Simulation summary

ordered In0.8Ga0.2N in #4, carriers: electrons by HSE06 with spin-orbit coupling where it matters, over all directions => electron band mass 0.09 m_e
LiGa3N3H (11-20) in #156 by DFT (r2SCAN) => specific surface energy 1.71 J/m^2
BaSrCu2As4 in #38 by DFT (r2SCAN) => worst-axis ρ_0λ 199 ×10⁻¹⁶ Ω m²
Sr2GeO4 in #14 by hybrid DFT (HSE06) => computed bandgap energy 5.52 eV
amorphous Si2N2O, Gd on Si's site, mean over sites by hybrid DFT (HSE06) (remark: this method missed its lab check in oxides; a learned potential made the glass; only 1 of 6 sites gave a value) => vertical CTL (-1 → 0) vs. VBM 0.20 eV, -1 → 0 charge transition level below the conduction band bottom, atoms fixed in the relaxed structure of charge state -1 4.43 eV
Au4Zn2In in #166 by DFT (r2SCAN) => volume-normalised absorption cross-section of a small spherical particle in water over 400–700 nm 14 μm²/μm³, volume-normalised absorption cross-section of a small spherical particle in water over 700–1350 nm 1.7 μm²/μm³
crystalline WC on a-HfSiO4 by r2SCAN with HSE06 band edges (remark: a learned potential made the glass; doubtful) => hole barrier height 4.339 eV
Hf2RhIrBi2 in #6, Ir-193 Moessbauer spectrometry by DFT (r2SCAN) => site-averaged isomer shift δ_IS (rel. to Ir metal) 0.41 mm/s